Computed values

ZrNi2Cd3 in P6/mmm
functional: PET-OMat-S (machine-learned potential)
volume of the unit cell: 109.2 Å³
number of atoms in the cell: 6

KSrRhH6 in F-43m
functional: DFT-r2SCAN
volume of the conventional unit cell (Z = 4): 462.2 Å³

CsCl-type NpAs in Pm-3m, #221
functional: DFT-PBEsol
volume of the unit cell (Z = 1): 40.69 Å³
volume per atom: 20.34 Å³

BiInBa in P3m1, #156
functional: rSCAN
unit cell volume (Z = 1): 114.9 Å³
volume per atom: 38.29 Å³

ordered In0.5Ga0.5Se in R3m, #160
functional: PBE+D3(BJ)
unit cell volume (hexagonal axes, 12 atoms): 320.5 Å³

ordered Sn0.375Si0.625 in P-43m, #215
functional: GFN1-xTB (tight binding)
conventional cell volume: 204.6 Å³
number of atoms in the cell: 8

RuCo4Si10 in C2/m
functional: DFT-PBE
volume of the unit cell: 395.8 Å³
number of atoms in the cell: 30
volume per atom: 13.19 Å³

Fe2SrP2 in I4/mmm, #139
functional: r2SCAN+rVV10
unit cell volume: 174.1 Å³
number of formula units Z: 2